[LDA] lithium borocarbide (P-6m2): unit-cell volume (Z = 1) = 22.03 Å³